DFT results

At the r²SCAN level, orthorhombic VFe2Rh3 (#65) shows a minimum Fe–Rh interatomic distance of 2.57 Å and a minimum V–Rh interatomic distance of 2.58 Å.

According to r²SCAN, cubic SrPt6P2 (#205) has a minimum Pt–P interatomic distance of 2.34 Å and a minimum Sr–Pt interatomic distance of 3.27 Å.

At the r²SCAN level, monoclinic Yb2Cu(BO3)2 (#12) shows a minimum B–O interatomic distance of 1.36 Å, a minimum Cu–O interatomic distance of 2.08 Å and a minimum Yb–O interatomic distance of 2.33 Å.

According to r²SCAN+U, PbGa2UBr8 (P2/m) has a minimum U–Br interatomic distance of 2.72 Å, a minimum Ga–Br interatomic distance of 2.86 Å and a minimum Pb–Br interatomic distance of 3.02 Å.